First-principles data

compound, space group, functional, remark, K0 [GPa]
ScLiIn₂, P4/mmm, MACE-MPA-0 (machine-learned potential), doubtful: it relaxed to a cell whose proportions differ from the given one's by over 8%, 47